Q: What does r2SCAN give for Ca2ZnAl7 (P-4m2)?
A: The reflectivity (450 nm) is 68 %, the reflectivity (550 nm) is 61 %, the reflectivity (633 nm) is 60 % and the reflectivity (650 nm) is 59 %.

Task: estimate the r2SCAN result for L21 Rh2FeSn.
Answer: reflectivity (450 nm) 52 %, reflectivity (550 nm) 52 %, reflectivity (633 nm) 55 % and reflectivity (650 nm) 55 %

Q: What does r2SCAN give for Zr4Cu3As8 (P-4m2)?
A: The reflectivity (450 nm) is 48 %, the reflectivity (550 nm) is 54 %, the reflectivity (633 nm) is 57 % and the reflectivity (650 nm) is 57 %.

Task: estimate the r2SCAN result for Au5As (P4/mmm).
Answer: reflectivity (450 nm) 54 %, reflectivity (550 nm) 69 %, reflectivity (633 nm) 76 % and reflectivity (650 nm) 78 %

Q: What does r2SCAN+rVV10 give for Ag3TiS4 (P-43m)?
A: The reflectivity (450 nm) is 24 %, the reflectivity (550 nm) is 15 %, the reflectivity (633 nm) is 13 % and the reflectivity (650 nm) is 13 %.

Task: estimate the r2SCAN result for TiW3N4 (Pm-3m).
Answer: reflectivity (450 nm) 86 %, reflectivity (550 nm) 92 %, reflectivity (633 nm) 92 % and reflectivity (650 nm) 92 %

Task: estimate the r2SCAN result for Ba2IrAgC (P4/mmm).
Answer: reflectivity (450 nm) 42 %, reflectivity (550 nm) 47 %, reflectivity (633 nm) 52 % and reflectivity (650 nm) 52 %

Task: estimate the r2SCAN result for LaMgNiCd (Cmc21).
Answer: reflectivity (450 nm) 59 %, reflectivity (550 nm) 61 %, reflectivity (633 nm) 57 % and reflectivity (650 nm) 56 %

Task: estimate the r2SCAN result for Ni2ZrAl (Fm-3m).
Answer: reflectivity (450 nm) 45 %, reflectivity (550 nm) 46 %, reflectivity (633 nm) 41 % and reflectivity (650 nm) 38 %

Q: What does r2SCAN give for Fe2NiPdN (P4/mmm)?
A: The reflectivity (450 nm) is 48 %, the reflectivity (550 nm) is 49 %, the reflectivity (633 nm) is 51 % and the reflectivity (650 nm) is 52 %.

Q: What does r2SCAN give for CaV2B6 (Immm)?
A: The reflectivity (450 nm) is 45 %, the reflectivity (550 nm) is 47 %, the reflectivity (633 nm) is 52 % and the reflectivity (650 nm) is 53 %.

Q: What does r2SCAN give for CeNiP (P63/mmc)?
A: The reflectivity (450 nm) is 41 %, the reflectivity (550 nm) is 47 %, the reflectivity (633 nm) is 47 % and the reflectivity (650 nm) is 47 %.

Task: estimate the r2SCAN result for Rh4Sb3As (Pm).
Answer: reflectivity (450 nm) 46 %, reflectivity (550 nm) 50 %, reflectivity (633 nm) 52 % and reflectivity (650 nm) 51 %

Q: What does r2SCAN+rVV10 give for AgBiSe3 (Cmcm)?
A: The reflectivity (450 nm) is 46 %, the reflectivity (550 nm) is 42 %, the reflectivity (633 nm) is 42 % and the reflectivity (650 nm) is 42 %.

Q: What does r2SCAN give for Pd2SnGe (Pmn21)?
A: The reflectivity (450 nm) is 59 %, the reflectivity (550 nm) is 60 %, the reflectivity (633 nm) is 59 % and the reflectivity (650 nm) is 59 %.

Q: What does r2SCAN give for Y2Ir3CuAl4 (P-4m2)?
A: The reflectivity (450 nm) is 53 %, the reflectivity (550 nm) is 52 %, the reflectivity (633 nm) is 59 % and the reflectivity (650 nm) is 60 %.

Q: What does r2SCAN give for La3Cu3Zn (Cmcm)?
A: The reflectivity (450 nm) is 57 %, the reflectivity (550 nm) is 67 %, the reflectivity (633 nm) is 67 % and the reflectivity (650 nm) is 68 %.

Q: What does r2SCAN give for Sc4AgGa2Al (R-3m)?
A: The reflectivity (450 nm) is 50 %, the reflectivity (550 nm) is 53 %, the reflectivity (633 nm) is 55 % and the reflectivity (650 nm) is 55 %.

Task: estimate the r2SCAN result for Ni2PtIn (I4/mmm).
Answer: reflectivity (450 nm) 49 %, reflectivity (550 nm) 59 %, reflectivity (633 nm) 63 % and reflectivity (650 nm) 64 %

Q: What does r2SCAN give for V4MoRu (P4/mmm)?
A: The reflectivity (450 nm) is 61 %, the reflectivity (550 nm) is 61 %, the reflectivity (633 nm) is 60 % and the reflectivity (650 nm) is 60 %.

Q: What does r2SCAN give for CaCoSn3 (I4mm)?
A: The reflectivity (450 nm) is 51 %, the reflectivity (550 nm) is 53 %, the reflectivity (633 nm) is 60 % and the reflectivity (650 nm) is 60 %.

Q: What does r2SCAN give for Zr4Sb2AsP (P-3m1)?
A: The reflectivity (450 nm) is 49 %, the reflectivity (550 nm) is 46 %, the reflectivity (633 nm) is 46 % and the reflectivity (650 nm) is 47 %.

Task: estimate the r2SCAN result for Sc6Rh5Al (Immm).
Answer: reflectivity (450 nm) 32 %, reflectivity (550 nm) 38 %, reflectivity (633 nm) 51 % and reflectivity (650 nm) 54 %

Task: estimate the r2SCAN result for CsAu3Ga2 (Pnma).
Answer: reflectivity (450 nm) 52 %, reflectivity (550 nm) 55 %, reflectivity (633 nm) 56 % and reflectivity (650 nm) 56 %

Q: What does r2SCAN+rVV10 give for In3SbSe2 (I4/mmm)?
A: The reflectivity (450 nm) is 52 %, the reflectivity (550 nm) is 45 %, the reflectivity (633 nm) is 39 % and the reflectivity (650 nm) is 39 %.

Task: estimate the r2SCAN result for YScRuRh (F-43m).
Answer: reflectivity (450 nm) 36 %, reflectivity (550 nm) 40 %, reflectivity (633 nm) 53 % and reflectivity (650 nm) 55 %

Task: estimate the r2SCAN result for La2NiCu3Ga4 (P-4m2).
Answer: reflectivity (450 nm) 50 %, reflectivity (550 nm) 56 %, reflectivity (633 nm) 56 % and reflectivity (650 nm) 57 %

Q: What does r2SCAN give for ScHf2Ni4Ge4 (Immm)?
A: The reflectivity (450 nm) is 49 %, the reflectivity (550 nm) is 48 %, the reflectivity (633 nm) is 50 % and the reflectivity (650 nm) is 51 %.

Task: estimate the r2SCAN result for VFePd2 (P4/mmm).
Answer: reflectivity (450 nm) 63 %, reflectivity (550 nm) 65 %, reflectivity (633 nm) 64 % and reflectivity (650 nm) 64 %

Task: estimate the r2SCAN+U result for quadruple perovskite PrMn7O12 (C2/m).
Answer: reflectivity (450 nm) 13 %, reflectivity (550 nm) 11 %, reflectivity (633 nm) 11 % and reflectivity (650 nm) 13 %

Task: estimate the r2SCAN result for YTa2Ga4 (I4/mmm).
Answer: reflectivity (450 nm) 46 %, reflectivity (550 nm) 47 %, reflectivity (633 nm) 48 % and reflectivity (650 nm) 48 %

Task: estimate the r2SCAN result for ScRuIrGa (Pmmm).
Answer: reflectivity (450 nm) 45 %, reflectivity (550 nm) 45 %, reflectivity (633 nm) 43 % and reflectivity (650 nm) 42 %